{"formula": "Sn4PbGeSi2", "sg": "No. 82", "xc": "DFT-PBEsol", "cell volume V [Å³]": 476.0, "number of formula units Z": 2}
{"formula": "Cr2PBr2I", "sg": "No. 25", "xc": "DFT (LDA)", "conventional cell volume [Å³]": 139.0, "number of formula units Z": 1, "volume per atom [Å³]": 23.16}
{"formula": "Ti2PdBi", "sg": "No. 164", "xc": "r2SCAN+rVV10", "cell volume (8 atoms) [Å³]": 167.0}
{"formula": "CsClF6", "sg": "No. 166", "xc": "DFT (LDA)", "cell volume (hexagonal axes) [Å³]": 378.6, "number of atoms in the cell": 24}